Simulation summary

orthorhombic Ag$_5$Au$_6$Sb [Immm] was studied in DFT-r2SCAN, where its n(Sb 5p) per atom summed over filled states equals 3.6 and its occupied Sb 5p band center relative to the Fermi level equals -4.04 eV.
Ge at the Si position (Ge$_{\mathrm{Si}}$) in trigonal Co$_2$AlSi$_2$ [P$\bar{3}$m1] (1 in every 18 substituted) was studied in r2SCAN+rVV10, where its ΔE$_{sub}$ equals 0.8 eV.
Within DFT-r2SCAN, monoclinic Cs$_2$PbZn$_2$Te$_4$ [C2/m] is found to have a r2SCAN gap without SOC of 1.01 eV.
Within r2SCAN+rVV10 with HSE06 band edges, a film of sodium bromide (100) on aluminum phosphide (110) is found to have a VBO (NaBr − AlP) of -2.27 eV and a CBO (NaBr − AlP) of 0.807 eV.
monoclinic Co$_5$RhTe$_{12}$ [C2/m] was studied in r2SCAN+rVV10, where its g(E$_F$) equals 0.45 per eV per atom.
orthorhombic Ag$_2$MgGeS$_4$ [Pmn2$_1$] was studied in DFT-HSE06, where its calculated electronic band gap equals 2.2 eV.
orthorhombic Nb$_2$Ru$_5$Ge [Pbam] was studied in DFT-r2SCAN, where its interband part of Im ε(ω) at a photon energy of 0.5 eV equals 53, its interband part of Im ε(ω) at a photon energy of 0.75 eV equals 47, its interband part of Im ε(ω) at a photon energy of 1 eV equals 36, its interband part of Im ε(ω) at a photon energy of 1.25 eV equals 32, its interband part of Im ε(ω) at a photon energy of 1.5 eV equals 32 and its interband part of Im ε(ω) at a photon energy of 2 eV equals 30.
Within DFT-r2SCAN, monoclinic Nb$_2$V$_2$C$_3$ [C2/m] is found to have a PDOS(E$_F$) of niobium 4d orbitals per eV per atom of Nb of 0.51, a PDOS(E$_F$) of vanadium 3d orbitals per eV per atom of V of 1.04 and a PDOS(E$_F$) of carbon 2p orbitals per eV per atom of C of 0.090.
Within r2SCAN+rVV10, rhombohedral CaEuPBr [R3m] is found to have a resistivity–mean free path product along the worst axis of 551 ×10⁻¹⁶ Ω m² and a current spin polarization of 100 %.
Mg5Cu4Ag [P4/mmm] was studied in DFT-r2SCAN, where its formation energy per atom equals -0.1 eV atom⁻¹.
Within r2SCAN+rVV10, rhombohedral Sc$_7$CI$_{12}$ [R3] is found to have a Pugh's ductility index (B/G) of 1.34, a longitudinal sound velocity v$_L$ of 2.97 km/s, a sound velocity v$_T$ (shear mode) of 1.82 km/s, a v$_m$ of 2.01 km/s, a Debye temp. of 190 K and a glass limit of κ$_{lat}$ of 0.37 W m⁻¹ K⁻¹.
Within HSE06 with spin–orbit coupling, p-type transport in orthorhombic Ca$_2$BN$_2$Cl [Pnma] is found to have a S at carrier concentration 1e+18 cm⁻³ and T = 300 K of 711 uV/K, a S at carrier concentration 1e+19 cm⁻³ and T = 300 K of 513 uV/K, a S at carrier concentration 1e+20 cm⁻³ and T = 300 K of 317 uV/K and a S at carrier concentration 1e+21 cm⁻³ and T = 300 K of 137 uV/K.